Simulation summary

A random solid solution of TiAlO₃ (space group P1̄) was studied in r2SCAN+U, where its E_f equals -3.21 eV atom⁻¹.
Within r2SCAN, monoclinic SrLaZnRuO₆ (space group Pc) is found to have an E_f of -2.39 eV atom⁻¹.
Within r2SCAN+rVV10, tetragonal ScZr₂Si₂ (space group P4/mbm) is found to have an E_f of -0.89 eV atom⁻¹.
hexagonal Mg₁₅V (space group P6̄m2) was studied in r2SCAN, where its E_f equals 0.04 eV atom⁻¹.
triclinic ordered BeZn₀.₅Cd₁.₅Te₃ (space group P1) was studied in r2SCAN, where its E_f equals -0.51 eV atom⁻¹.
Within r2SCAN, K2CuPdF6 (space group I4/mmm) is found to have an E_f of -2.25 eV atom⁻¹.
Within PBEsol, orthorhombic ordered Hf₀.₂₅Zr₀.₇₅Co (space group Pmmm) is found to have an E_f of -0.33 eV atom⁻¹.
Within r2SCAN+U, triclinic CoGaGeO₅ (space group P1̄) is found to have an E_f of -1.76 eV atom⁻¹.
Within rVV10, rhombohedral Ge₄CuSSe₄ (space group R3m) (remark: doubtful: it includes the strain energy of another functional's geometry) is found to have an E_f of -0.21 eV atom⁻¹.
triclinic Sn₅Te₆ (space group P1̄) was studied in r2SCAN, where its E_f equals -0.21 eV atom⁻¹.
monoclinic RaAc₂F₈ (space group C2/m) was studied in r2SCAN, where its E_f equals -4.39 eV atom⁻¹.
orthorhombic Ti₂Nb₃Fe₁₀Sn₅ (space group Imm2) was studied in r2SCAN, where its E_f equals 0.03 eV atom⁻¹.
La3Y2Ta2O12 (space group Cm) was studied in PBEsol, where its E_f equals -3.35 eV atom⁻¹.
Within r2SCAN, triclinic GaAl₂SI₅ (space group P1̄) is found to have an E_f of -0.77 eV atom⁻¹.
tetragonal MnAl₂B₂ (space group P4/mbm) was studied in SevenNet-0 (machine-learned potential), where its E_f equals -0.31 eV atom⁻¹.
Within SevenNet-l3i5 (machine-learned potential), YCuSnSe2S (space group Cc) is found to have an E_f of -0.99 eV atom⁻¹.